First-principles data

When Ba2MgO6Se [#225] is calculated with r²SCAN+rVV10, the volume of the conventional unit cell is 500.0 Å³ and the number of formula units Z is 4.
When CoIn2Sc3 [#123] is calculated with BLYP, the volume of the conventional unit cell is 126.5 Å³, the number of formula units Z is 1 and the volume per atom is 21.08 Å³.
When C2HfSi [#186] is calculated with PET-OMAD-S (machine-learned potential), the volume of the conventional unit cell is 104.3 Å³ and the number of atoms in the cell is 8.
When Fe2NbP2Zr [#31] is calculated with r2SCAN, the volume of the conventional unit cell is 158.1 Å³, the number of formula units Z is 2 and the volume per atom is 13.17 Å³.